DFT results

LiSe6Tl3U2 (C2/m, No. 12) by r²SCAN+rVV10 -> Fermi-level density of states 0.19 per eV per atom
Ag3InMg5 (P63/mcm, No. 193) by r2SCAN -> Fermi-level density of states 0.27 per eV per atom
CuGe2Zr2 (C2/m, No. 12) by r2SCAN -> Fermi-level density of states 0.44 per eV per atom
Cr2GaC (chromium gallium carbide) (R-3m, No. 166) by r2SCAN -> Fermi-level density of states 0.42 per eV per atom
Al3AuSc2 (R-3m, No. 166) by r2SCAN -> Fermi-level density of states 0.61 per eV per atom
Sc2ZrAl (I-4m2) by r2SCAN -> Fermi-level density of states 0.57 per eV per atom
BaGeSb (P-6m2, No. 187) by r²SCAN+rVV10 -> Fermi-level density of states 0.43 per eV per atom
Y2Au3Si2 (C2/m) by r2SCAN -> Fermi-level density of states 0.28 per eV per atom